r²SCAN+rVV10 shifted to the HSE06 gap predicts that BaCdSiSe4 in Ama2 has a refractive index at 589 nm (along a) of 2.38, a refractive index at 589 nm (along b) of 2.46 and a refractive index at 589 nm (along c) of 2.54.

r²SCAN+rVV10 shifted to the HSE06 gap predicts that C24H32Lu2O22 in P-1 has a refractive index at 589 nm (at 31° from a) of 1.59, a refractive index at 589 nm (at 29° from b) of 1.77 and a refractive index at 589 nm (at 21° from c) of 1.92.

r²SCAN+rVV10 shifted to the HSE06 gap predicts that RbTlAgBr6 in C2 has a refractive index at 589 nm (at 37° from a) of 1.92, a refractive index at 589 nm (along b) of 2.74 and a refractive index at 589 nm (at 44° from c) of 2.95.

r²SCAN+rVV10 shifted to the HSE06 gap predicts that GeF2 in C2/c has a refractive index at 589 nm (along b) of 1.72, a refractive index at 589 nm (along a) of 1.73 and a refractive index at 589 nm (perpendicular to the ab plane) of 1.84.

r²SCAN+U+rVV10 shifted to the HSE06 gap predicts that V2Te2O7F2 in P-1 has a refractive index at 589 nm (at 37° from b) of 1.97, a refractive index at 589 nm (at 46° from c) of 2.05 and a refractive index at 589 nm (at 54° from c) of 2.24.

r²SCAN+rVV10 shifted to the HSE06 gap predicts that n-decane (C10H22) has a refractive index at 589 nm (at 12° from c) of 1.58, a refractive index at 589 nm (at 35° from a) of 1.59 and a refractive index at 589 nm (at 43° from b) of 1.60.

r²SCAN+U shifted to the HSE06 gap gives TlHgCrF6 in P312 a refractive index at 589 nm (across c) of 1.68 and a refractive index at 589 nm (along c) of 1.63.

r²SCAN+rVV10 shifted to the HSE06 gap gives C22H25NO5S in P1 a refractive index at 589 nm (at 17° from b) of 1.66, a refractive index at 589 nm (at 36° from a) of 1.74 and a refractive index at 589 nm (at 25° from c) of 1.83.

r²SCAN+rVV10 shifted to the HSE06 gap gives SmHoBr3 in C2/m a refractive index at 589 nm (at 6° from a) of 1.68, a refractive index at 589 nm (along b) of 2.24 and a refractive index at 589 nm (nearly perpendicular to the ab plane) of 3.00.

r²SCAN+rVV10 shifted to the HSE06 gap predicts that LiTlHg2S4 in I-42m has a refractive index at 589 nm (across c) of 2.83 and a refractive index at 589 nm (along c) of 2.88.

r²SCAN shifted to the HSE06 gap gives Na2CuSbS3 in P2_1/c a refractive index at 589 nm (along b) of 2.56, a refractive index at 589 nm (nearly perpendicular to the ab plane) of 2.64 and a refractive index at 589 nm (at 4° from a) of 3.79.

r²SCAN shifted to the HSE06 gap predicts that Na2Li2PbO4 in C2/m has a refractive index at 589 nm (at 14° from a) of 1.85, a refractive index at 589 nm (along b) of 1.89 and a refractive index at 589 nm (at 52° from c) of 1.95.